First-principles data

crystal	space group	case	theory	remark	result
ZnCu₂SiTeS₃	Cm, monoclinic	-	r²SCAN with spin–orbit coupling	The undoped crystal's own electrons and holes change the coefficient by 10 μV/K or more up to 10¹⁸ per cm³ at 900 K, and the second set's often at heavier doping and lower temperature too. Those values hang on the gap, and on giving electrons and holes the same relaxation time. r2SCAN usually makes a gap too narrow. HSE06 gives these bands a gap of 1.84 eV	S (undoped, 600 K) -525 μV K⁻¹; S (undoped, 900 K) -366 μV K⁻¹
Sr₂V₀.₄₆₇Rh₀.₅₃₃O₄	I4/mmm, tetragonal	random mixed crystal	r²SCAN+U	-	average magnitude of the local Rh spin moment (atomic spheres) 0.13 μ_B; average magnitude of the local V spin moment (atomic spheres) 0.10 μ_B
B11 AgTi	P4/nmm, tetragonal	-	r2SCAN meta-GGA	-	smallest titanium–titanium separation d_min 2.79 Å; smallest silver–silver separation d_min 2.90 Å
GaAuMg₂Sr	I4mm, tetragonal	-	r2SCAN meta-GGA	-	bare plasma frequency ωpl 5.57 eV; square root of the mean-square Fermi velocity 6.76 ×10⁵ m/s; ρλ 11.5 ×10⁻¹⁶ Ω m²; plasma frequency along the direction where it is lowest 5.43 eV; largest intraband plasma frequency 5.86 eV; product of resistivity and electron mean free path along the most favourable axis 11.1 ×10⁻¹⁶ Ω m²
ZrCdRbF₇	Cmcm, orthorhombic	-	r2SCAN meta-GGA	-	band gap pressure coefficient 69.0 meV/GPa; theoretical slope of Eg versus the natural logarithm of volume -4.22 eV; theoretical V(∂Eg^dir/∂V) -4.22 eV; B 61.2 GPa
Ru₃Sr₂O₁₀	P1, triclinic	-	r2SCAN meta-GGA	-	formation energy per atom -1.7 eV atom⁻¹
Cu2MgSnSe4	P-42m	holes	r²SCAN with spin–orbit coupling	The undoped crystal's own electrons and holes change the coefficient by 10 μV/K or more up to 10²⁰ per cm³ at 300 K, up to 10²¹ at 600 K and up to 10²¹ at 900 K, and the second set's often at heavier doping and lower temperature too. Those values, of which some even have their sign reversed, hang on the overlap, and on giving electrons and holes the same relaxation time. r2SCAN can close a real gap. HSE06 gives these bands a gap of 0.40 eV	Seebeck coefficient S at T = 900 K and doping concentration 1e+18 cm⁻³ -10 μV K⁻¹; Seebeck coefficient S at T = 900 K and doping concentration 1e+19 cm⁻³ -6 μV K⁻¹; Seebeck coefficient S at T = 900 K and doping concentration 1e+20 cm⁻³ 40 μV K⁻¹; Seebeck coefficient S at T = 900 K and doping concentration 1e+21 cm⁻³ 144 μV K⁻¹
monoclinic SmPO₄	-	-	HSE06 hybrid DFT	4f levels left out	theoretical smallest direct band-gap energy Eg,dir 7.64 eV
GaAgAt₄	I-4, tetragonal	-	r²SCAN+rVV10	-	average volume per atom 41 Å3/atom
Ca3Ag8Al	R3m	-	r2SCAN meta-GGA	-	number of electrons in occupied 4d states per Ag atom 9.9; centroid of the occupied Ag 4d PDOS (EF = 0) -5.03 eV; number of electrons in occupied 3p states per Al atom 2.9; centroid of the occupied Al 3p PDOS (EF = 0) -2.04 eV
Dy₄Na₅Si₄O₁₆F	I-4, tetragonal	-	r2SCAN meta-GGA	-	K/μ 2.14; longitudinal sound velocity vL 6.03 km s⁻¹; shear sound velocity 3.23 km s⁻¹; mean sound velocity vm 3.61 km s⁻¹; Debye temperature (ΘD) 470 K; κL,min 1.3 W/(m K)
NaCs₂SbSe₄	I-42m, tetragonal	-	vdW-DF3-opt1	-	elastic tensor component C33 39.66 GPa; elastic tensor component C44 4.70 GPa; Hill-averaged Poisson ratio 0.321; longitudinal sound velocity vl (polycrystalline) 2.441 km s⁻¹; speed of sound (shear waves, polycrystal) 1.253 km s⁻¹; θD from the mean sound velocity 129.4 K
ScKO₂	P6₃/mmc, hexagonal	-	RPA@r²SCAN	-	formation energy per atom -3.1 eV atom⁻¹
MnCuIO₆	P4₂nm, tetragonal	-	r2SCAN meta-GGA	-	formation energy per atom -0.9 eV atom⁻¹
PaHg	P-6m2	-	r2SCAN meta-GGA	-	CIELAB lightness 82; CIE 1976 a* coordinate 5; b* coordinate in CIELAB colour space -1; C* (CIELAB color) 5
PtFe₃(010) slab	Immm, orthorhombic	-	r2SCAN meta-GGA	-	workfunction 4.9 eV